DFT results

According to r2SCAN, Mn3Pt (I4/mmm) has a nearest neighbours (Mn–Mn) of 2.73 Å and a nearest neighbours (Mn–Pt) of 2.73 Å.
According to r2SCAN, MoIr2Zn2 (Cmmm) has a nearest neighbours (Zn–Zn) of 2.64 Å, a nearest neighbours (Ir–Zn) of 2.65 Å and a nearest neighbours (Mo–Ir) of 2.69 Å.
At the r²SCAN+rVV10 level, AgSbSe2 (silver antimony selenide) (No. 62) shows a nearest neighbours (Sb–Se) of 2.59 Å and a nearest neighbours (Ag–Se) of 2.62 Å.
At the r²SCAN+rVV10 level, C9H10O4 (No. 2) shows a nearest neighbours (H–O) of 1.02 Å, a nearest neighbours (C–H) of 1.08 Å, a nearest neighbours (C–O) of 1.24 Å and a nearest neighbours (C–C) of 1.38 Å.
At the r²SCAN+U level, MgNiSnO(PO4)2 (Pnma) shows a nearest neighbours (P–O) of 1.52 Å, a nearest neighbours (Sn–O) of 1.97 Å, a nearest neighbours (Mg–O) of 2.02 Å and a nearest neighbours (Ni–O) of 2.05 Å.
According to r2SCAN, K4NpF10 (No. 87) has a nearest neighbours (Np–F) of 2.14 Å and a nearest neighbours (K–F) of 2.53 Å.
At the r²SCAN+rVV10 level, W2SeS3 (No. 6) shows a nearest neighbours (W–S) of 2.40 Å and a nearest neighbours (W–Se) of 2.53 Å.
According to r²SCAN+rVV10, ScSAt (No. 59) has a nearest neighbours (Sc–S) of 2.55 Å and a nearest neighbours (Sc–At) of 2.97 Å.
At the r2SCAN level, BaPd2Sn2 (P4/nmm) shows a nearest neighbours (Pd–Sn) of 2.69 Å and a nearest neighbours (Ba–Pd) of 3.58 Å.
At the r2SCAN level, Sr2CuGa3Al4 (No. 115) shows a nearest neighbours (Cu–Al) of 2.55 Å, a nearest neighbours (Ga–Al) of 2.55 Å and a nearest neighbours (Sr–Ga) of 3.31 Å.
According to r2SCAN, ScFeAl (Amm2) has a nearest neighbours (Fe–Fe) of 2.44 Å, a nearest neighbours (Fe–Al) of 2.52 Å, a nearest neighbours (Sc–Al) of 2.91 Å and a nearest neighbours (Sc–Fe) of 2.92 Å.
At the r2SCAN level, CoPdSb4 (No. 10) shows a nearest neighbours (Co–Sb) of 2.48 Å and a nearest neighbours (Pd–Sb) of 2.69 Å.